Simulation summary

BaZn2Pb3S6 (C2/m)
functional: r2SCAN+SOC
unit cell volume: 615.8 Å³
number of formula units Z: 2

Cd4S3Se (I4/mmm)
functional: r2SCAN-L
unit-cell volume: 338.1 Å³
number of atoms in the cell: 16

Co2SSe (P4mm, No. 99)
functional: DFT-LDA
conventional cell volume: 62.36 Å³
number of formula units Z: 1
volume per atom: 15.59 Å³

LuCo2Ge2 (Fmmm, No. 69)
functional: r2SCAN meta-GGA
unit-cell volume (Z = 4): 300.4 Å³

ε-In2S3
functional: MACE-MPA-0 (machine-learned potential)
unit cell volume (hexagonal axes): 678.9 Å³
number of formula units Z: 6
volume per atom: 22.63 Å³

Heusler TiPd2Sn (Fm-3m, No. 225)
functional: r2SCAN+SOC
unit cell volume (16 atoms): 264.3 Å³

Ti (Fm-3m, No. 225)
functional: PET-OMat-S (machine-learned potential)
unit cell volume (4 atoms): 68.94 Å³

CaTi2Ir2 (I4/mmm)
functional: r2SCAN-L
cell volume: 195.4 Å³
number of atoms in the cell: 10

NbTa2W3 (P-3m1, No. 164)
functional: DFT (PBEsol)
conventional cell volume (6 atoms): 98.85 Å³

GaSbPAs (R3m)
functional: r2SCAN meta-GGA
unit-cell volume (hexagonal axes): 344.1 Å³
number of formula units Z: 3

BaAl2As2 (R-3m, No. 166)
functional: r2SCAN meta-GGA
cell volume (hexagonal axes, 15 atoms): 395.8 Å³

Li2Mo5Ga (I4/mmm)
functional: DFT (PBE)
cell volume V: 236.6 Å³
number of formula units Z: 2

Ti5TaFe6 (Cmmm, No. 65)
functional: r2SCAN meta-GGA
unit-cell volume (24 atoms): 315.6 Å³

Li4Sr4As3P (Pm, No. 6)
functional: DFT (PBEsol)
unit-cell volume (12 atoms): 266.3 Å³

Sc3Cu3SeS5 (P31m, No. 157)
functional: MACE-MPA-0 (machine-learned potential)
unit cell volume (12 atoms): 226.9 Å³
volume per atom: 18.91 Å³

BaNiPdP4 (I-4m2, No. 119)
functional: HISS+SOC
conventional cell volume: 257.4 Å³
number of atoms in the cell: 14